SrCu$_{2}$(TeO$_{3}$)$_{2}$Cl$_{2}$ [P2$_{1}$, #4] | r²SCAN+U | electrons per atom (filled shells, Cl 3p) 5.7 | band centre from the valence band top (filled shells, Cl 3p) -1.64 eV | electrons per atom (filled shells, O 2p) 5.1 | band centre from the valence band top (filled shells, O 2p) -2.81 eV
Ca$_{2}$HgTe$_{4}$O$_{10}$Cl$_{2}$ [P-1, #2] | r²SCAN | electrons per atom (filled shells, Cl 3p) 5.7 | band centre from the valence band top (filled shells, Cl 3p) -1.36 eV | electrons per atom (filled shells, O 2p) 5.1 | band centre from the valence band top (filled shells, O 2p) -2.56 eV
La$_{6}$MnSn$_{2}$S$_{14}$ [P3, #143] | r²SCAN | electrons per atom (filled shells, La 5d) 1.7 | electrons per atom (filled shells, La 4f) 0.2 | band centre from the valence band top (filled shells, La 4f) -1.88 eV | electrons per atom (filled shells, Mn 3d) 5.3 | band centre from the valence band top (filled shells, Mn 3d) -2.61 eV | electrons per atom (filled shells, Sn 5s) 1.1
La$_{2}$Pd$_{3}$PtZn$_{4}$ [P-4m2, #115] | r²SCAN | electrons per atom (filled shells, Pt 5d) 9.2 | band centre from the Fermi level (filled shells, Pt 5d) -3.33 eV | electrons per atom (filled shells, Zn 3d) 10 | band centre from the Fermi level (filled shells, Zn 3d) -7.37 eV
pyrite-type CdSe$_{2}$ | r²SCAN+rVV10 | electrons per atom (filled shells, Cd 4d) 10 | band centre from the valence band top (filled shells, Cd 4d) -8.65 eV | electrons per atom (filled shells, Se 4p) 4.6 | band centre from the valence band top (filled shells, Se 4p) -3.27 eV
TaMoTe4 [Pmn21] | r²SCAN+rVV10 | electrons per atom (filled shells, Ta 5d) 4.1 | band centre from the Fermi level (filled shells, Ta 5d) -2.36 eV | electrons per atom (filled shells, Mo 4d) 5.4 | band centre from the Fermi level (filled shells, Mo 4d) -2.27 eV | electrons per atom (filled shells, Te 5s) 1.8 | band centre from the Fermi level (filled shells, Te 5s) -11.30 eV
GdPuMn$_{2}$As$_{2}$O$_{2}$ [P4mm, #99] | r²SCAN | electrons per atom (filled shells, Pu 5f) 5.2 | band centre from the Fermi level (filled shells, Pu 5f) -0.98 eV | electrons per atom (filled shells, Mn 3d) 5.6 | band centre from the Fermi level (filled shells, Mn 3d) -3.48 eV | electrons per atom (filled shells, As 4s) 1.6 | band centre from the Fermi level (filled shells, As 4s) -11.50 eV
Y$_{2}$SnSe [R-3m, #166] | r²SCAN+rVV10 | electrons per atom (filled shells, Se 4p) 4.7 | band centre from the Fermi level (filled shells, Se 4p) -4.44 eV
BaYCo$_{2}$O$_{5}$ [P1, #1] | r²SCAN+U | electrons per atom (filled shells, Ba 5p) 5.9 | band centre from the Fermi level (filled shells, Ba 5p) -12.03 eV | electrons per atom (filled shells, Y 4d) 1.2 | band centre from the Fermi level (filled shells, Y 4d) -4.02 eV | electrons per atom (filled shells, Co 3d) 7.1 | band centre from the Fermi level (filled shells, Co 3d) -4.05 eV
Eu2Sn2O7 [Fd-3m] | r²SCAN | electrons per atom (filled shells, Sn 5p) 0.9 | band centre from the valence band top (filled shells, Sn 5p) -3.84 eV | electrons per atom (filled shells, O 2p) 4.9 | band centre from the valence band top (filled shells, O 2p) -2.33 eV
Ta$_{6}$CrMn$_{5}$ [Cmmm, #65] | r²SCAN | electrons per atom (filled shells, Ta 5d) 4.0 | band centre from the Fermi level (filled shells, Ta 5d) -2.56 eV | electrons per atom (filled shells, Cr 3d) 5.3 | band centre from the Fermi level (filled shells, Cr 3d) -1.44 eV | electrons per atom (filled shells, Mn 3d) 6.0 | band centre from the Fermi level (filled shells, Mn 3d) -1.70 eV
C$_{6}$H$_{9}$N$_{5}$O$_{4}$ [P-1, #2] | r²SCAN+rVV10 | electrons per atom (filled shells, N 2p) 3.9 | band centre from the valence band top (filled shells, N 2p) -4.92 eV
Ta6Mo5Sb [Immm] | r²SCAN | electrons per atom (filled shells, Ta 5d) 3.9 | band centre from the Fermi level (filled shells, Ta 5d) -2.31 eV | electrons per atom (filled shells, Mo 4d) 5.3 | band centre from the Fermi level (filled shells, Mo 4d) -2.15 eV | electrons per atom (filled shells, Sb 5s) 1.4 | band centre from the Fermi level (filled shells, Sb 5s) -11.10 eV
Y$_{2}$ZnS$_{4}$ [Pnma, #62] | r²SCAN | electrons per atom (filled shells, Y 4d) 1.7 | electrons per atom (filled shells, Zn 3d) 10 | band centre from the valence band top (filled shells, Zn 3d) -5.87 eV | electrons per atom (filled shells, S 3p) 4.9 | band centre from the valence band top (filled shells, S 3p) -1.77 eV
orthorhombic ScNbIr2Bi2 [Pmn2_1, orthorhombic] | r²SCAN | electrons per atom (filled shells, Sc 3d) 1.8 | band centre from the valence band top (filled shells, Sc 3d) -2.05 eV | electrons per atom (filled shells, Nb 4d) 4.1 | band centre from the valence band top (filled shells, Nb 4d) -2.69 eV | electrons per atom (filled shells, Ir 5d) 8.1 | band centre from the valence band top (filled shells, Ir 5d) -3.05 eV
Fr$_{2}$CuTaS$_{4}$ [Fddd, #70] | r²SCAN+rVV10 | electrons per atom (filled shells, Cu 3d) 9.6 | band centre from the valence band top (filled shells, Cu 3d) -1.87 eV | electrons per atom (filled shells, Ta 5d) 3.8 | electrons per atom (filled shells, S 3p) 4.8 | band centre from the valence band top (filled shells, S 3p) -2.59 eV
MgC$_{2}$S$_{2}$O$_{6}$F$_{6}$ (magnesium triflate) [R-3, #148] | r²SCAN+rVV10 | electrons per atom (filled shells, C 2p) 1.6 | band centre from the valence band top (filled shells, C 2p) -7.55 eV | electrons per atom (filled shells, S 3p) 1.6 | band centre from the valence band top (filled shells, S 3p) -6.41 eV | electrons per atom (filled shells, O 2p) 4.9 | band centre from the valence band top (filled shells, O 2p) -2.55 eV
In3GaP4 [P-43m] | r²SCAN | electrons per atom (filled shells, In 5s) 1.0 | band centre from the valence band top (filled shells, In 5s) -5.97 eV | electrons per atom (filled shells, In 5p) 1.7 | electrons per atom (filled shells, Ga 4s) 1.0 | band centre from the valence band top (filled shells, Ga 4s) -7.12 eV | electrons per atom (filled shells, Ga 4p) 1.8
Sr$_{2}$PtCu$_{3}$Sn$_{4}$ [P-4m2, #115] | r²SCAN | electrons per atom (filled shells, Sn 5p) 3.2 | band centre from the Fermi level (filled shells, Sn 5p) -2.82 eV
K$_{2}$Ca$_{2}$Si$_{2}$O$_{7}$ [P-31m, #162] | r²SCAN | electrons per atom (filled shells, K 3p) 6.0 | band centre from the valence band top (filled shells, K 3p) -12.13 eV | electrons per atom (filled shells, Si 3p) 0.9 | band centre from the valence band top (filled shells, Si 3p) -3.40 eV | electrons per atom (filled shells, O 2p) 5.3 | band centre from the valence band top (filled shells, O 2p) -1.83 eV
NaLiCeSe$_{3}$ [P2$_{1}$/m, #11] | r²SCAN+rVV10 | electrons per atom (filled shells, Ce 5d) 2.2 | electrons per atom (filled shells, Ce 4f) 1.0 | band centre from the valence band top (filled shells, Ce 4f) -0.69 eV | electrons per atom (filled shells, Se 4p) 4.7 | band centre from the valence band top (filled shells, Se 4p) -1.39 eV
ScMoN$_{2}$ [R-3m, #166] | r²SCAN | electrons per atom (filled shells, Sc 3d) 1.5 | band centre from the Fermi level (filled shells, Sc 3d) -4.75 eV | electrons per atom (filled shells, Mo 4d) 4.4 | band centre from the Fermi level (filled shells, Mo 4d) -3.89 eV | electrons per atom (filled shells, N 2p) 4.2 | band centre from the Fermi level (filled shells, N 2p) -5.29 eV
K$_{3}$TlMn$_{2}$Cl$_{9}$ [P-3m1, #164] | r²SCAN+U+rVV10 | electrons per atom (filled shells, K 3p) 6.0 | band centre from the Fermi level (filled shells, K 3p) -13.12 eV | electrons per atom (filled shells, Tl 6s) 1.5 | band centre from the Fermi level (filled shells, Tl 6s) -4.26 eV | electrons per atom (filled shells, Tl 6p) 1.1 | electrons per atom (filled shells, Mn 3d) 5.2
ScIr$_{4}$Ge$_{2}$ [P4$_{2}$/mnm, #136] | r²SCAN | electrons per atom (filled shells, Sc 3d) 1.8 | band centre from the Fermi level (filled shells, Sc 3d) -2.46 eV | electrons per atom (filled shells, Ir 5d) 8.0 | band centre from the Fermi level (filled shells, Ir 5d) -3.51 eV | electrons per atom (filled shells, Ge 4s) 1.4 | band centre from the Fermi level (filled shells, Ge 4s) -10.43 eV